Simulation summary

compound & system & theory & remark & Δφ$_{Bn}$, doped minus clean interface [eV] \\
\hline
Ge in place of Si at the interface of ScSi(010) on Si(001) & 1.69×10¹⁴ per cm² & r²SCAN & the Fermi level reaches a band edge; an idealized interface; this method failed its lab check & 0.00 \\
WSi$_2$(110)/Si(111) contact with B dopant atoms on interfacial Si sites & impurity sheet density 1.95×10¹⁴ cm⁻² & HSE06 & a lone dopant may differ; an idealized interface; the same calculation in r2SCAN failed its lab check & 0.51 \\